First-principles data

Within r2SCAN, ScCu2Ge2 in I4/mmm is found to have a ρ × λ (worst axis) of 22.0 ×10⁻¹⁶ Ω m².